Computed values

LiSrSb [Pnma] / r2SCAN+rVV10 / magnetic moment per formula unit: 0.00 μB
Fe2PtNi [Cmmm] / LDA (remark: another spin order may be lower) / net moment per formula unit: 6.49 μB
intermetallic Ca4Mn3Zn [Pmm2, #25] / LDA (remark: another spin order may be lower) / magnetic moment per formula unit: 11.00 μB
intermetallic Zr2Ag3 [P4/nmm, #129] / r2SCAN / total spin moment: 0.00 μB/formula unit
La2IrO6 (lanthanum iridium oxide) [P2_12_12_1, #19] / r2SCAN / magnetic moment: 0.00 μB/formula unit
intermetallic GdPd2Al3 [P6/mmm, #191] / r2SCAN (remark: other calculations of this phase find no net moment) / total magnetic moment: 7.20 μB per formula unit
tetragonal HLuO2 / HSE06 / total magnetic moment per formula unit: 0.00 μB
Rb4CaNi3F12 [R-3m] / r2SCAN (remark: another spin order may be lower) / total magnetic moment: 6.0 μB/formula unit